Simulation summary

1. zirconium disulfide (No. 227): MACE-MPA-0 (machine-learned potential) unit cell volume (Z = 16) 1164 Å³
2. CaNiZnGe₂ (No. 119): r²SCAN cell volume 173.3 Å³, number of atoms in the cell 10